Computed values

When trigonal TaHfN (P3m1) is calculated with HSE06 hybrid DFT, the calculated E_gap with SO coupling is 0.00 eV.
We ran HSE06 hybrid DFT on monoclinic Bi3Y4Sb (P2/c) and found that its calculated E_gap with SO coupling is 0.00 eV.
When orthorhombic ZnIrNiY2 (Imm2) is calculated with r2SCAN meta-GGA, the calculated E_gap with SO coupling is 0.00 eV.
We ran r2SCAN meta-GGA on trigonal Sn2Zr4CN (P-3m1) and found that its calculated E_gap with SO coupling is 0.00 eV.
We ran r2SCAN meta-GGA on WFePt6 (C2/m) and found that its calculated E_gap with SO coupling is 0.00 eV.
We ran HSE06 hybrid DFT on a statistically disordered mixed crystal of Ta1.25V0.75O5 (C2/c) and found that its calculated E_gap with SO coupling is 3.19 eV.
We ran HSE06+D3 on trigonal SnGa8Mg7Se12S8 (P3m1) and found that its calculated E_gap with SO coupling is 0.20 eV, its ρ is 4.38 g/cm³ and its formation energy with respect to competing phases is 38 meV/atom.
When tetragonal SnHg2Cs2Br4 (I4/mmm) is calculated with r2SCAN+rVV10, the calculated E_gap with SO coupling is 0.00 eV.
We ran r2SCAN+U on trigonal PaCrAsO6 (P-31c) and found that its calculated E_gap with SO coupling is 0.00 eV.
We ran HSE06 hybrid DFT on orthorhombic GeTe3 (Pmm2) and found that its calculated E_gap with SO coupling is 0.00 eV.
When tetragonal TiTe4 (P4/mcc) is calculated with HSE06 hybrid DFT, the calculated E_gap with SO coupling is 0.00 eV.
When RhPdPtSb (P4/nmm) is calculated with r2SCAN meta-GGA, the calculated E_gap with SO coupling is 0.00 eV.
We ran HSEsol on tetragonal Zn7Cd4Mg4GeSe16 (I-4) and found that its calculated E_gap with SO coupling is 0.88 eV, its ρ is 4.85 g/cm³ and its formation energy with respect to competing phases is 56 meV/atom.
When monoclinic BiSn2Mg8 (C2/m) is calculated with r2SCAN meta-GGA, the calculated E_gap with SO coupling is 0.00 eV.